Simulation summary

TiMoSi₂ [Pmn2₁] by PBEsol → volume of the conventional unit cell (Z = 2) 113.7 Å³, volume per atom 14.21 Å³
KYTe₂ [R3̄m] by LDA → volume of the conventional unit cell (hexagonal axes, 12 atoms) 393.9 Å³
Ni₆HfGe₄ [P6̄m2] by r2SCAN → volume of the conventional unit cell 142.5 Å³, number of formula units Z 1
Ni3Cd2Sn [Cm] by r2SCAN → volume of the conventional unit cell 617.4 Å³, number of formula units Z 6
zinc-blende InP [F-43m] by vdW-DF3-opt2 → volume of the conventional unit cell 207.1 Å³, number of atoms in the cell 8
Li2PtP [R3m] by r2SCAN → volume of the conventional unit cell (hexagonal axes, 12 atoms) 176.5 Å³
Mg₃PCl₃ [Pm3̄m] by PET-OMat-S (machine-learned potential) → volume of the conventional unit cell (Z = 1) 143.9 Å³
strontium nitride [Ia3̄] by r2SCAN → volume of the conventional unit cell 1842 Å³, number of formula units Z 16
Sn₂Ge₃Si₃ [Amm2] by HSE06 → volume of the conventional unit cell 392.8 Å³, number of atoms in the cell 16
fcc platinum by PBE → volume of the conventional unit cell 62.49 Å³, number of atoms in the cell 4, volume per atom 15.62 Å³
ErRh₂B₂C [I4/mmm] by r2SCAN → volume of the conventional unit cell (Z = 2) 145.2 Å³
Si₃₃C₃₁ [P4̄3m] by r2SCAN → volume of the conventional unit cell 677.1 Å³, number of atoms in the cell 64
TiSiO4 [I41/a] by MACE-MPA-0+D3(BJ) (machine-learned potential) → volume of the conventional unit cell 213.1 Å³, number of atoms in the cell 24
TaTi₃ [I4/mmm] by WC → volume of the conventional unit cell (8 atoms) 136.2 Å³
Y₂Hf₃Ge₄ [P4₁2₁2] by r2SCAN → volume of the conventional unit cell 734.8 Å³, number of atoms in the cell 36
CdZnSeTe [I2₁2₁2₁] by PET-MAD-S 1.6+D3(BJ) (machine-learned potential) → volume of the conventional unit cell (16 atoms) 448.6 Å³
MgScSe₂ [P4/mmm] by r2SCAN → volume of the conventional unit cell 82.29 Å³, number of atoms in the cell 4
BaAg₄Sb₂ [R3̄m] by PBEsol → volume of the conventional unit cell (hexagonal axes) 495.8 Å³, number of formula units Z 3
NaCaAs [F4̄3m] by LDA → volume of the conventional unit cell (Z = 4) 310.4 Å³
Li4SmTl3 [Ima2] by r2SCAN → volume of the conventional unit cell 682.2 Å³, number of atoms in the cell 32
NiCuAl2 [P4/mmm] by MACE-MPA-0 (machine-learned potential) → volume of the conventional unit cell (4 atoms) 49.95 Å³
Pb₃NBi [Pm3̄m] by r2SCAN → volume of the conventional unit cell 131.9 Å³, number of formula units Z 1, volume per atom 26.38 Å³
In₂Al₂PSb₂As [C2] by LDA → volume of the conventional unit cell (16 atoms) 430.9 Å³
Ag4Si2TeSe5 [Cm] by PBEsol → volume of the conventional unit cell 597.5 Å³, number of formula units Z 2, volume per atom 24.90 Å³